Crystal	Space group	Theory	Remark	Net moment [μB/formula unit]
Mg2CrRuO6	R3	r²SCAN	-	0.00
monoclinic VHfSe3Te	Pm, no. 6	rev-vdW-DF2	another spin order may be lower	1.24
Sr3RhO5	Pnma	r²SCAN	-	0.00
trigonal Th2PuSe3	P-3m1, no. 164	r2SCAN+rVV10	-	0.00
Fe2NiSi	F-43m	GGA-PBEsol	-	4.50
tetragonal PbO (lead monoxide)	I4/mmm, no. 139	rev-vdW-DF2	-	0.00
ZrMn2Si2	I4/mmm	r²SCAN	-	4.5
rhombohedral BaSc2FeO6	R-3, no. 148	WC	another spin order may be lower	2.0
cubic CoS2 (cobalt disulfide)	Pa-3, no. 205	PBE0	-	1.00
tetragonal VFe2Rh	I4/mmm, no. 139	LDA	another spin order may be lower	1.28
cubic La6Mg23P	Fm-3m, no. 225	r²SCAN	-	0.00
tetragonal silver(I) iodide	-	r2SCAN+D4	-	0.00
NaTlI2	I4/mcm	r2SCAN+rVV10	-	0.00
orthorhombic Mg2Al	Fddd, no. 70	r²SCAN	-	0.00
rhombohedral CsPdGa2	R-3m, no. 166	r2SCAN+rVV10	-	0.00
monoclinic Cu2Si2O5	P2/c, no. 13	HSE	-	0.00
tetragonal Sr2ErPt4Ga3	P-4m2, no. 115	GGA-PBEsol	another spin order may be lower	2.68
orthorhombic WRh2	Cmcm, no. 63	r²SCAN	-	0.00
L12 Ni3Fe	Pm-3m, no. 221	GGA-PBE	-	4.73
tetragonal Au3InGa2Se6	I-4, no. 82	HSE06+D3	-	0.00
monoclinic CuC4N2H4Cl2	C2/m, no. 12	r2SCANh	other calculations of this phase find no net moment	1.00
tetragonal TaOs4	I4/m, no. 87	r²SCAN	-	0.00
tetragonal Ga4SiAs2S	I-42m, no. 121	HSE06+D3	-	0.00
hexagonal RbAu5	P6/mmm, no. 191	r²SCAN	-	0.00
monoclinic Mg16Ga8SbP7N32	Cm, no. 8	r2SCANh	-	0.00
rhombohedral K4CrNp3S8	R-3m, no. 166	r2SCAN+rVV10	-	15.00
USbS	I4/mmm	r²SCAN	other calculations of this phase find no net moment	2.71
hexagonal Zr2TiB6	P6/mmm, no. 191	r²SCAN	-	0.00
rhombohedral Sn2O3 (tin sesquioxide)	R-3, no. 148	r²SCAN	-	0.00
cubic Cu6CdO8	Fm-3m, no. 225	r²SCAN	the magnetic order is undecided	1.85
tetragonal Ti5Si4	P41212, no. 92	r²SCAN	-	0.00
hexagonal MnPdNi6	P-6m2, no. 187	r²SCAN	another spin order may be lower	8.46